compound & symmetry & system & observed & method & remark & result \\
\hline
Al₄CN₂O & I4̄2m & at p = 3 GPa & - & optB88-vdW & - & calculated min. direct gap 2.591 eV \\
Fe₄Ni & R3̄m & - & Fe0.8Ni0.2 (alloy): saturation moment per atom 2.22 μB & r2SCAN & - & largest local moment 2.98 μB; saturation magnetization 2.42 T; Fermi-level spin polarization magnitude 55 %; energy advantage of parallel spin alignment over the best alternative arrangement 138 meV per magnetic atom \\
AcIClF & R3m & - & - & r²SCAN + spin-orbit coupling & - & spin-splitting energy ΔE (VB) 0.00 meV; conduction band spin-splitting energy 0.00 meV \\
Li₂UMo₂O₁₀ & P1̄ & - & - & r²SCAN shifted to the HSE06 gap & - & refractive index n (λ → ∞) 1.88; high-frequency dielectric constant ε∞ 3.53; real part of the complex refractive index at 589 nm 1.92; Δn (long-wavelength limit) 0.063; birefringence value (Δn) at λ = 589 nm 0.066; V-number 31 \\
Sc₂AsTe & R3̄m & - & - & optB88-vdW & - & electronic DOS in a window of about ±0.2 eV centered on the Fermi energy 0.499 states/eV per atom; avg. Fermi velocity vF 4.351 10⁵ m/s \\
Cs3Pb2US6 & C2/m & - & - & HSE06 & - & calculated VBM–CBM gap 2.3 eV \\
MoPt₂ & Immm & - & - & r2SCAN & - & wavenumber of the lowest-lying optical phonon at the Brillouin zone centre (negative if imaginary) 108.3 cm^-1 \\
CaLa₈S₁₂ & Cc & - & - & r2SCAN & - & ΔHf -2.5 eV per atom \\
Ni₂Co₄Al₃ & P3̄m1 & - & - & SevenNet-l3i5 (machine-learned potential) & - & V/N 12 Å³ per atom \\
CsCl-type RhIn & Pm-3m & (210) surface & - & r2SCAN & - & r2SCAN-calculated energy of nondissociative adsorption of H₂O -0.46 eV \\
NaSr₂ReN₄ & P2₁/m & - & - & r2SCAN & - & b-axis hole effective mass 0.98 m₀; hole effective mass mh* at 9° from the (001) normal 5.2 m₀; effective hole mass along a direction 9° from the a axis 9.9 m₀ \\
Cs₃GaPu₂Br₉ & P3̄m1 & - & - & r²SCAN+rVV10 & - & net magnetic moment μ 0.0 μ_B/atom \\
Li₂LaYTe₄ & P2/m & - & - & r²SCAN+rVV10 & - & E_above_hull 23 meV/atom; cohesive energy per atom 4.28 eV per atom; mass density 5.22 g/cm³; formation energy with SOC -1.546 eV per atom \\
Sm₃GaO₆ & Cmc2₁ & - & - & r2SCAN & - & Vzz at the Ga nucleus -4.22 ×10²¹ V/m²; asymmetry parameter of the electric field gradient at Ga 0.32; magnitude of the Ga quadrupole coupling constant 17.5 MHz; position of the highest-frequency peak in the gallium NQR spectrum 8.88 MHz \\
cubic BaZrO3 & Pm-3m & - & smallest direct gap 5.3 eV (cubic perovskite, Γ-Γ) & BEEF-vdW & - & calculated minimum direct band gap 3.49 eV \\
Tl₃Bi₃UTe₈ & R3̄m & - & - & r²SCAN+rVV10 & - & net magnetic moment μ 0.0 μ_B/atom \\
helium (He) & Fm3̄m & at p = 4.5 GPa & - & rVV10 & - & average electron effective mass 0.85 m₀ \\
NbMoN2 & P-3m1 & - & - & PET-OMat-S (machine-learned potential) & - & V/N 11 Å³ per atom \\
amorphous Si86Mg14 oxynitride with 66% N & - & - & - & r²SCAN+rVV10 & a learned potential made the glass & ρ 2.878 g/cm³; modulus of elasticity in tension 180.126 GPa; average coordination number of the cations 4.124; average bond length 1.783 Å; energy of formation -1.661 eV per atom \\
Fe₄Ni₇Cu & P1̄ & - & - & r2SCAN & - & Bader volume averaged over Fe sites 10.5 Å^3; Bader volume averaged over Ni sites 11.4 Å^3; Bader volume averaged over Cu sites 11.0 Å^3 \\
Ba3Ca2Si2N6 & C2/c & (001) surface, ending in Ba over N, from the bulk band edges & - & r2SCAN & - & surface IP 1.9 eV \\
MnCoGe & P6̄2m & - & - & r2SCAN & - & minimum Co–Ge interatomic distance 2.41 Å; minimum Mn–Co interatomic distance 2.55 Å \\
MgYZn2Pb & I-4m2 & - & - & r2SCAN & - & wavenumber of the lowest-lying optical phonon at the Brillouin zone centre (negative if imaginary) 67.10 cm^-1 \\
Pt₁₄AgSb & Cmmm & - & - & r2SCAN & - & Pt 5d PDOS at EF (states/eV/Pt atom) 0.94; Ag 4d PDOS at EF (states/eV/Ag atom) 0.11; Sb 5s PDOS at EF (states/eV/Sb atom) 0.087; Sb 5p PDOS at EF (states/eV/Sb atom) 0.18 \\